DFT results

Within r2SCAN+U, O3-potassium chromite is found to have a density-of-states mass of conduction electrons of 6.7 mₑ, a Nc at 300 K of 4.4e+20 cm⁻³, a spacing of the two lowest conduction bands in the spin channel of the CBM of 0.01 eV, an effective mass of holes of 7.2 mₑ, a hole density-of-states effective mass of 5.2 mₑ and a VB effective density of states at 300 K of 2.9e+20 cm⁻³. hexagonal intermetallic YbAuBi (space group No. 186) was studied in hybrid DFT (HSE06), where its calculated bandgap equals 0.00 eV. rhombohedral La8As3Te4Se (space group No. 166) was studied in r2SCAN+rVV10, where its interband contribution to ε2 at 3 eV equals 5.0 and its interband contribution to ε2 at 5 eV equals 8.8. Within DFT (r2SCAN), tetragonal intermetallic ZrPt7 (space group No. 139) is found to have a shear modulus of elasticity of 74.4 GPa, a Young's modulus E of 203 GPa, a Poisson coefficient of 0.36, a D_calc of 19.1 g cm⁻³, a modulus of hydrostatic compression of 248 GPa and an elastic anisotropy index Aᵁ of 0.86. cubic magnesium mercury telluride Mg3HgTe4 (space group No. 215) was studied in HSE06 with spin–orbit coupling, where its S (undoped, 900 K) equals -612 uV/K. orthorhombic intermetallic MgRuIn2(0 1 0) surface (space group No. 63) (10.5 Å film) was studied in SG4, where its workfunction equals 3.10 eV. Within r2SCAN+U, tetragonal iron thorium fluoride FeThF6 (space group No. 139) is found to have an abs(m_spin) on Fe (SOC) of 3.47 μ_B and a total ms (with SOC) of 4.00 μB per formula unit. Within DFT (r2SCAN), Sr10Ca (space group C2/m) is found to have a formation energy from the elements of 0.01 eV atom⁻¹. R-3m YOF(0001) on C2/c Y2GeO5(20-1) was studied in r2SCAN+rVV10 with HSE06 band edges, where its valence band step from Y2GeO5 to YOF equals -0.52 eV and its conduction band step from Y2GeO5 to YOF equals 0.28 eV. Within DFT (r2SCAN), CrHfN (space group P4/nmm) is found to have a principal EFG component Vzz at the Cr site of -1.36 ×10²¹ V/m², a ηQ(Cr) of 0.00, an absolute value of eQV_zz/h at the chromium nucleus of 4.92 MHz, a maximum chromium nuclear quadrupole resonance (NQR) frequency of 2.46 MHz, a principal EFG component Vzz at the Hf site of 11.4 ×10²¹ V/m² and a ηQ(Hf) of 0.00. orthorhombic tin lead silicide Sn3PbSi2 (space group No. 44) (on the lattice of Sn3GeSi2) was studied in DFT (PBEsol), where its density of electronic states g(E) within roughly 0.2 eV on either side of the Fermi level equals 0.049 states/eV per atom. Within DFT (r2SCAN), the lithium–fluorine complex (Li_Ga–F_O) in β-gallium oxide (space group No. 12) is found to have a lowest energy found relative to the nearest-neighbour configuration for defects 3.3 Å apart in charge state -1 of 1.06 eV, a lowest energy found relative to the nearest-neighbour configuration for defects 3.55 Å apart in charge state -1 of 1.09 eV, a lowest energy found relative to the nearest-neighbour configuration for defects 4.29 Å apart in charge state -1 of 0.96 eV and a lowest energy found relative to the nearest-neighbour configuration for defects 4.49 Å apart in charge state -1 of 1.11 eV. Within DFT (r2SCAN), Ca2AgAu4Al3 (space group P-4m2) is found to have a hyperbolic bandwidth of 0.00 eV and an interband ε2 averaged over 800–2500 nm of 40. tetragonal Be2GeSiP4 (space group No. 82) was studied in DFT (r2SCAN), where its root mean square atomic displacement (Be, ∥ c, 298 K) equals 0.085 Å, its rms displacement of Be perpendicular to c at 298 K equals 0.085 Å, its root mean square atomic displacement (Ge, ∥ c, 298 K) equals 0.071 Å, its rms displacement of Ge perpendicular to c at 298 K equals 0.071 Å, its root mean square atomic displacement (Si, ∥ c, 298 K) equals 0.071 Å and its rms displacement of Si perpendicular to c at 298 K equals 0.072 Å. Within DFT (r2SCAN), wurtzite beryllium oxide (at 600 K) is found to have a third- to second-order force ratio F3/F2 in percent at classical thermal displacements of 17, a percentage share of four-phonon interactions in the scattering of heat-conducting phonons of 15 and a percentage contribution of tunneling to thermal conductivity of 0.00. Within r2SCAN+rVV10, tetragonal C16H40CuN14 (space group No. 87) is found to have an occupation n_1s per H atom of 0.7 and a centroid of the occupied H 1s PDOS (E_VBM = 0) of -6.03 eV. Within DFT (r2SCAN), cubic intermetallic Co3Sn7 (space group No. 229) is found to have a D_calc of 8.69 g cm⁻³, an energy relative to competing phases of 123 meV atom⁻¹, a cohesive energy of 3.58 eV atom⁻¹ and an electronic DOS g(EF) of 0.32 per eV per atom. Within r2SCAN+rVV10, monoclinic Ba4SbAsI2 (space group No. 10) is found to have an average Bader charge of Ba of 1.35 e, an average Bader charge of Sb of -1.84 e, an average Bader charge of As of -1.89 e and an average Bader charge of I of -0.83 e. Ba2IrAuZn6 (space group Fm-3m) was studied in DFT (r2SCAN), where its bulk modulus equals 67 GPa. Within DFT (r2SCAN), tetragonal intermetallic MgVPd6 (space group No. 123) is found to have an absolute value of eQV_zz/h at the vanadium nucleus of 1.47 MHz and a maximum vanadium nuclear quadrupole resonance (NQR) frequency of 0.314 MHz. Within r2SCAN with spin–orbit coupling, holes in CuHg2AlSe4 (space group I-4) (remark: The undoped crystal's own electrons and holes change the coefficient by 10 μV/K or more up to 10¹⁸ per cm³ at 300 K, up to 10¹⁹ at 600 K and up to 10²⁰ at 900 K, and the second set's often at heavier doping and lower temperature too. Those values, of which some even have their sign reversed, hang on the gap, and on giving electrons and holes the same relaxation time. r2SCAN usually makes a gap too narrow. HSE06 gives these bands a gap of 0.82 eV) is found to have a (S²σ/τ)_max at T = 300 K subject to abs(S) ≥ 100 μV/K of 15 ×10¹⁰ W/(m K² s). Within DFT (PBEsol), hexagonal niobium diboride is found to have a density of electronic states g(E) within roughly 0.2 eV on either side of the Fermi level of 0.341 states/eV per atom and an average electron speed at the Fermi level of 8.244 10⁵ m/s. rock-salt ScN (space group Fm-3m) (+3% biaxial strain in the (110) plane) was studied in DFT (PBEsol), where its softest optical mode frequency at q = 0 (negative if unstable) equals 207.9 cm⁻¹. monoclinic C7H3NO6U (space group No. 14) was studied in r2SCAN+rVV10, where its E_hull equals 199 meV atom⁻¹, its cohesive energy equals 5.94 eV atom⁻¹, its D_calc equals 3.12 g cm⁻³ and its formation energy per atom including spin-orbit coupling equals -1.011 eV atom⁻¹.